First-principles data

Crystal & Symmetry & Method & Result \\
\hline
GaSb2P2As & P3m1, no. 156 & LDA & volume of the conventional unit cell (Z = 1) 158.4 Å³ \\
BaCd & R-3m, no. 166 & PBEsol & cell volume (hexagonal axes, Z = 3) 214.5 Å³ \\
Si4GeC3 & P-43m, no. 215 & optB88-vdW & unit cell volume (8 atoms) 103.4 Å³ \\
Na3U2Sb4 & P6_3/mcm, no. 193 & PBE & unit cell volume (Z = 2) 479.0 Å³ \\
CeOsGeH2 & Cmcm & r2SCAN & volume of the conventional unit cell 257.8 Å³; number of formula units Z 4 \\
AlInGa2O6 & R3 & PBE & volume of the unit cell (hexagonal axes) 312.8 Å³; number of atoms in the cell 30; volume per atom 10.43 Å³ \\
SnGe2Si2 & Cm, no. 8 & PBEsol & cell volume V 474.6 Å³; number of formula units Z 4 \\
Zn2SiS4 & I-4 & PBE & unit cell volume 288.5 Å³; number of atoms in the cell 14; volume per atom 20.61 Å³ \\
Sc3AsTe & P2_1/m, no. 11 & r²SCAN+rVV10 & volume of the conventional unit cell 224.6 Å³; number of formula units Z 2 \\
clinopyroxene magnesium metagermanate & - & MACE-MPA-0 (machine-learned potential) & cell volume V 453.8 Å³; number of formula units Z 8; volume per atom 11.34 Å³ \\
Y2Si3 & Imm2, no. 44 & HSE06 & volume of the unit cell (10 atoms) 212.7 Å³; volume per atom 21.27 Å³ \\
Fr2K2OI2 & I4/mmm, no. 139 & optPBE-vdW & unit cell volume 590.8 Å³; number of formula units Z 2 \\
CsCd4P3 & P4/mmm, no. 123 & PET-OMat-S (machine-learned potential) & unit cell volume 216.4 Å³; number of formula units Z 1 \\
Mn3Ni2Cu & P3m1, no. 156 & PBEsol & cell volume 62.96 Å³; number of formula units Z 1 \\
Sc4ZrTaCo6 & I4/mmm, no. 139 & r2SCAN & volume of the unit cell (Z = 2) 373.5 Å³ \\
double perovskite cesium silver indium bromide & - & PBE & unit cell volume 1409 Å³; number of atoms in the cell 40 \\